Calculated properties

With r2SCAN, we obtain for caesium chromate(100) surface (space group Pnma) (top layer Cs, then 2 O, O, Cr and O) a γ<sub>surf</sub> of 0.30 J m⁻².

With r2SCAN, we obtain for Ag1 C4 F2 N4 P1 (space group Pbcm) an E_above_hull of 572 meV atom⁻¹, a cohesive energy E<sub>c</sub> of 4.88 eV atom⁻¹ and a ρ of 2.16 g cm⁻³.

With r²SCAN+rVV10, we obtain for C<sub>6</sub>H<sub>14</sub>ClNO (space group P2<sub>1</sub>) an electron effective mass for density of states calculations of 1.2 m0, an effective density of states in the conduction band at 300 K of 3.5e+19 cm⁻³, an energy separation to the next conduction band of 0.73 eV, a hole eff. mass of 13 m0, a hole density-of-states effective mass of 14 m0 and a 300 K effective density of valence-band states N<sub>V</sub> of 1.3e+21 cm⁻³.

With r²SCAN+D3(BJ)-ATM+SOC, we obtain for B1 S3 Sc1 (space group C2/m) an enthalpy of formation of -1.22 eV atom⁻¹.

Calculations on Ag2CdSiTeSe3 (space group Cm) with r²SCAN+rVV10 yield a G of 13.5 GPa, a tensile modulus of 37.0 GPa, a ν of 0.37, a ρ of 5.64 g cm⁻³, an incompressibility K of 47.6 GPa and a universal anisotropy index (5G_V/G<sub>R</sub> + K<sub>V</sub>/K<sub>R</sub> − 6) of 0.72.

Calculations on a (010) slab of BaRhIn<sub>2</sub> intermetallic (space group Cmcm) (top layer Ba, then 2 In) with r2SCAN yield a work function of 2.01 eV.

Calculations on RbGdNiO3 (space group Cmcm) with HSE06 yield a calculated energy gap of 3.47 eV.

Calculations on the potassium rhenium oxide K<sub>4</sub>ReO<sub>4</sub> (space group C2/m) with r2SCAN yield an effective mass of electrons of 13.00 m0.